First-principles data

Crystal	Space group	Theory	Remark	ΔE (vs. P3221 phase) [meV/atom]
rock-salt HgS	Fm-3m	HSEsol	doubtful: it includes the strain energy of another functional's geometry	171.7